{"formula": "B₄P₃Sb", "sg": "P3m1, no. 156", "case": "[11̄00] axis strained uniaxially by +1%", "xc": "DFT-PBEsol", "frequency of the lowest Γ-point optical mode (negative values denote imaginary frequencies) [cm⁻¹]": 104.0}